Simulation summary

PET-OMat, harmonic, on a structure that the potential relaxed and DFT didn't predicts that CoZn2In (space group P-421m) has a MLIP ratio of the top to the bottom of the first phonon gap (1 if gapless) of 1.04, a vibrational zero-point energy calculated with a machine learning force field of 26.2 meV/atom and a harmonic lattice entropy at 298 K from ML force field phonons of 152.8 J/(mol K).

PET-MAD, harmonic, on a structure that the potential relaxed and DFT didn't predicts that MgBeTe<sub>2</sub> (space group P3) has a MLIP ratio of the top to the bottom of the first phonon gap (1 if gapless) of 1.18, a vibrational zero-point energy calculated with a machine learning force field of 39.4 meV/atom and a harmonic lattice entropy at 298 K from ML force field phonons of 131.6 J/(mol K).

PET-MAD, harmonic, on a structure that the potential relaxed and DFT didn't gives BaHf<sub>5</sub>Sn<sub>3</sub> (space group Immm) a MLIP ratio of the top to the bottom of the first phonon gap (1 if gapless) of 1, a vibrational zero-point energy calculated with a machine learning force field of 19.2 meV/atom and a harmonic lattice entropy at 298 K from ML force field phonons of 400.5 J/(mol K).

a learned potential, harmonic, on a structure that the potential relaxed and DFT didn't predicts that Ba<sub>3</sub>P<sub>4</sub> (space group Fdd2) has a MLIP ratio of the top to the bottom of the first phonon gap (1 if gapless) of 1.04, a vibrational zero-point energy calculated with a machine learning force field of 31.1 meV/atom and a harmonic lattice entropy at 298 K from ML force field phonons of 250.6 J/(mol K).

a learned potential, harmonic, on a structure that the potential relaxed and DFT didn't gives Hf<sub>3</sub>SnO<sub>8</sub> (space group C2/c) a MLIP ratio of the top to the bottom of the first phonon gap (1 if gapless) of 1, a vibrational zero-point energy calculated with a machine learning force field of 68.8 meV/atom and a harmonic lattice entropy at 298 K from ML force field phonons of 229 J/(mol K).

PET-MAD, harmonic, on a structure that the potential relaxed and DFT didn't predicts that Ba<sub>2</sub>O(O<sub>2</sub>) (space group I4<sub>1</sub>/amd) has a MLIP ratio of the top to the bottom of the first phonon gap (1 if gapless) of 2.53, a vibrational zero-point energy calculated with a machine learning force field of 41.1 meV/atom and a harmonic lattice entropy at 298 K from ML force field phonons of 160.5 J/(mol K).

PET-MAD, harmonic, on a structure that the potential relaxed and DFT didn't predicts that CaB2TeO6 (space group P21/c) has a MLIP ratio of the top to the bottom of the first phonon gap (1 if gapless) of 1.02, a vibrational zero-point energy calculated with a machine learning force field of 94.3 meV/atom and a harmonic lattice entropy at 298 K from ML force field phonons of 162 J/(mol K).

a learned potential, harmonic, on a structure that the potential relaxed and DFT didn't predicts that Ag<sub>2</sub>CuAsO<sub>4</sub> (space group P1) has a MLIP ratio of the top to the bottom of the first phonon gap (1 if gapless) of 1.08, a vibrational zero-point energy calculated with a machine learning force field of 56.6 meV/atom and a harmonic lattice entropy at 298 K from ML force field phonons of 229.6 J/(mol K).

Measurements on TiO2 (P42/mnm) find a standard entropy of 49.92 J/(mol K) (rutile, 298.15 K). a learned potential, harmonic, on a structure that the potential relaxed and DFT didn't gives TiO<sub>2</sub> (space group P4<sub>2</sub>/mnm) a MLIP ratio of the top to the bottom of the first phonon gap (1 if gapless) of 1.12, a vibrational zero-point energy calculated with a machine learning force field of 71.3 meV/atom and a harmonic lattice entropy at 298 K from ML force field phonons of 54.9 J/(mol K).

a learned potential, harmonic, on a structure that the potential relaxed and DFT didn't gives CsPF<sub>6</sub> (space group F-43m) a MLIP ratio of the top to the bottom of the first phonon gap (1 if gapless) of 3.2, a vibrational zero-point energy calculated with a machine learning force field of 70.9 meV/atom and a harmonic lattice entropy at 298 K from ML force field phonons of 219.2 J/(mol K).

a learned potential, harmonic, on a structure that the potential relaxed and DFT didn't predicts that Y<sub>6</sub>BeBr<sub>12</sub> (space group R-3) has a MLIP ratio of the top to the bottom of the first phonon gap (1 if gapless) of 1.13, a vibrational zero-point energy calculated with a machine learning force field of 25.2 meV/atom and a harmonic lattice entropy at 298 K from ML force field phonons of 796 J/(mol K).

PET-MAD, harmonic, on a structure that the potential relaxed and DFT didn't predicts that Cu<sub>2</sub>CSe<sub>3</sub> (space group P1) has a MLIP ratio of the top to the bottom of the first phonon gap (1 if gapless) of 1, a vibrational zero-point energy calculated with a machine learning force field of 51.1 meV/atom and a harmonic lattice entropy at 298 K from ML force field phonons of 210.6 J/(mol K).

PET-MAD, harmonic, on a structure that the potential relaxed and DFT didn't predicts that CsLiMgH<sub>4</sub> (space group R3m) has a MLIP ratio of the top to the bottom of the first phonon gap (1 if gapless) of 1.34, a vibrational zero-point energy calculated with a machine learning force field of 107.4 meV/atom and a harmonic lattice entropy at 298 K from ML force field phonons of 114.1 J/(mol K).

PET-OMat, harmonic, on a structure that the potential relaxed and DFT didn't predicts that CuIr<sub>2</sub>O<sub>5</sub> (space group Pc) has a MLIP ratio of the top to the bottom of the first phonon gap (1 if gapless) of 1, a vibrational zero-point energy calculated with a machine learning force field of 70.3 meV/atom and a harmonic lattice entropy at 298 K from ML force field phonons of 147.2 J/(mol K).

PET-MAD, harmonic, on a structure that the potential relaxed and DFT didn't gives IrSF (space group P6<sub>1</sub>) a MLIP ratio of the top to the bottom of the first phonon gap (1 if gapless) of 1.36, a vibrational zero-point energy calculated with a machine learning force field of 53.0 meV/atom and a harmonic lattice entropy at 298 K from ML force field phonons of 68.1 J/(mol K).

a learned potential, harmonic, on a structure that the potential relaxed and DFT didn't gives MgGa<sub>2</sub>Se<sub>2</sub>S<sub>2</sub> (space group R-3m) a MLIP ratio of the top to the bottom of the first phonon gap (1 if gapless) of 1.15, a vibrational zero-point energy calculated with a machine learning force field of 38.1 meV/atom and a harmonic lattice entropy at 298 K from ML force field phonons of 210.0 J/(mol K).

PET-MAD, harmonic, on a structure that the potential relaxed and DFT didn't predicts that MoSi<sub>3</sub> (space group Pmma) has a MLIP ratio of the top to the bottom of the first phonon gap (1 if gapless) of 1, a vibrational zero-point energy calculated with a machine learning force field of 54.4 meV/atom and a harmonic lattice entropy at 298 K from ML force field phonons of 81.2 J/(mol K).

PET-OMat, harmonic, on a structure that the potential relaxed and DFT didn't gives In<sub>2</sub>RuO<sub>5</sub> (space group Pnma) a MLIP ratio of the top to the bottom of the first phonon gap (1 if gapless) of 1.02, a vibrational zero-point energy calculated with a machine learning force field of 60.9 meV/atom and a harmonic lattice entropy at 298 K from ML force field phonons of 168.8 J/(mol K).

a learned potential, harmonic, on a structure that the potential relaxed and DFT didn't predicts that Ba<sub>2</sub>Mg(BO<sub>3</sub>)<sub>2</sub> (space group R-3m) has a MLIP ratio of the top to the bottom of the first phonon gap (1 if gapless) of 1.3, a vibrational zero-point energy calculated with a machine learning force field of 86.6 meV/atom and a harmonic lattice entropy at 298 K from ML force field phonons of 209 J/(mol K).

PET-MAD, harmonic, on a structure that the potential relaxed and DFT didn't predicts that Ga2N (space group C2221) has a MLIP ratio of the top to the bottom of the first phonon gap (1 if gapless) of 1.57, a vibrational zero-point energy calculated with a machine learning force field of 60.0 meV/atom and a harmonic lattice entropy at 298 K from ML force field phonons of 71.4 J/(mol K).

PET-OMat, harmonic, on a structure that the potential relaxed and DFT didn't predicts that Sr<sub>3</sub>Mo<sub>2</sub>Al<sub>3</sub> (space group Cmcm) has a MLIP ratio of the top to the bottom of the first phonon gap (1 if gapless) of 1, a vibrational zero-point energy calculated with a machine learning force field of 30.7 meV/atom and a harmonic lattice entropy at 298 K from ML force field phonons of 288.8 J/(mol K).

PET-OMat, harmonic, on a structure that the potential relaxed and DFT didn't predicts that BaCr<sub>2</sub>Te<sub>4</sub> (space group Pnma) has a MLIP ratio of the top to the bottom of the first phonon gap (1 if gapless) of 1.33, a vibrational zero-point energy calculated with a machine learning force field of 22.0 meV/atom and a harmonic lattice entropy at 298 K from ML force field phonons of 293.3 J/(mol K).

a learned potential, harmonic, on a structure that the potential relaxed and DFT didn't gives La<sub>4</sub>Ti<sub>2</sub>SnO<sub>12</sub> (space group R-3) a MLIP ratio of the top to the bottom of the first phonon gap (1 if gapless) of 1, a vibrational zero-point energy calculated with a machine learning force field of 62.1 meV/atom and a harmonic lattice entropy at 298 K from ML force field phonons of 403 J/(mol K).

a learned potential, harmonic, on a structure that the potential relaxed and DFT didn't gives Co<sub>21</sub>Cu<sub>6</sub>Al<sub>25</sub>Ge<sub>2</sub> (space group R-3m) a MLIP ratio of the top to the bottom of the first phonon gap (1 if gapless) of 1.14, a vibrational zero-point energy calculated with a machine learning force field of 45.4 meV/atom and a harmonic lattice entropy at 298 K from ML force field phonons of 1312 J/(mol K).

PET-MAD, harmonic, on a structure that the potential relaxed and DFT didn't predicts that In<sub>2</sub>W<sub>2</sub>O<sub>5</sub> (space group P2<sub>1</sub>/c) has a MLIP ratio of the top to the bottom of the first phonon gap (1 if gapless) of 1.08, a vibrational zero-point energy calculated with a machine learning force field of 58.9 meV/atom and a harmonic lattice entropy at 298 K from ML force field phonons of 208.8 J/(mol K).

PET-OMat, harmonic, on a structure that the potential relaxed and DFT didn't predicts that Y2TiN2 (space group Cmm2) has a MLIP ratio of the top to the bottom of the first phonon gap (1 if gapless) of 1.01, a vibrational zero-point energy calculated with a machine learning force field of 52.4 meV/atom and a harmonic lattice entropy at 298 K from ML force field phonons of 114.5 J/(mol K).

PET-MAD, harmonic, on a structure that the potential relaxed and DFT didn't gives ZnRh<sub>2</sub>SiS<sub>6</sub> (space group Imma) a MLIP ratio of the top to the bottom of the first phonon gap (1 if gapless) of 1, a vibrational zero-point energy calculated with a machine learning force field of 46.9 meV/atom and a harmonic lattice entropy at 298 K from ML force field phonons of 241 J/(mol K).

PET-MAD, harmonic, on a structure that the potential relaxed and DFT didn't predicts that Mg<sub>3</sub>O<sub>2</sub>(SeO<sub>3</sub>) (space group P-1) has a MLIP ratio of the top to the bottom of the first phonon gap (1 if gapless) of 1, a vibrational zero-point energy calculated with a machine learning force field of 71.1 meV/atom and a harmonic lattice entropy at 298 K from ML force field phonons of 144.9 J/(mol K).

PET-MAD, harmonic, on a structure that the potential relaxed and DFT didn't predicts that Zn2TiMoN4 (space group R3m) has a MLIP ratio of the top to the bottom of the first phonon gap (1 if gapless) of 1.05, a vibrational zero-point energy calculated with a machine learning force field of 70.9 meV/atom and a harmonic lattice entropy at 298 K from ML force field phonons of 141.6 J/(mol K).

PET-MAD, harmonic, on a structure that the potential relaxed and DFT didn't gives Ti5Si2O (space group C2/m) a MLIP ratio of the top to the bottom of the first phonon gap (1 if gapless) of 1.09, a vibrational zero-point energy calculated with a machine learning force field of 52.2 meV/atom and a harmonic lattice entropy at 298 K from ML force field phonons of 168.8 J/(mol K).

PET-MAD, harmonic, on a structure that the potential relaxed and DFT didn't gives Ca<sub>2</sub>Y<sub>2</sub>O<sub>5</sub> (space group Cmcm) a MLIP ratio of the top to the bottom of the first phonon gap (1 if gapless) of 1, a vibrational zero-point energy calculated with a machine learning force field of 55.1 meV/atom and a harmonic lattice entropy at 298 K from ML force field phonons of 189.9 J/(mol K).

a learned potential, harmonic, on a structure that the potential relaxed and DFT didn't gives InGaSb<sub>4</sub> (space group Cm) a MLIP ratio of the top to the bottom of the first phonon gap (1 if gapless) of 1, a vibrational zero-point energy calculated with a machine learning force field of 22.9 meV/atom and a harmonic lattice entropy at 298 K from ML force field phonons of 256.2 J/(mol K).